CoPtCu10 (space group C2/m) | hybrid DFT (HSE06) (remark: another spin order may be lower) | net magnetic moment: 1.91 μB per formula unit